Computed values

With r²SCAN with spin–orbit coupling, we obtain for holes in MoS2 (space group P63/mmc) a 900 K Seebeck coefficient when doped to 1e+18 carriers per cubic centimeter of 623 μV/K, a 900 K Seebeck coefficient when doped to 1e+19 carriers per cubic centimeter of 435 μV/K and a 900 K Seebeck coefficient when doped to 1e+20 carriers per cubic centimeter of 244 μV/K.